Simulation summary

cobalt blue (CoAl2O4), element: Co by PBEsol+U+V -> average linear-response Hubbard U 7.56 eV, average metal–ligand intersite Hubbard V from linear response 1.21 eV, d character of the VBM (PBEsol+U+V) 14 %
SrCoO2 [Cmcm], element: Co by PBEsol+U+V -> average linear-response Hubbard U 7.42 eV, average metal–ligand intersite Hubbard V from linear response 1.29 eV, d character of the VBM (PBEsol+U+V) 22 %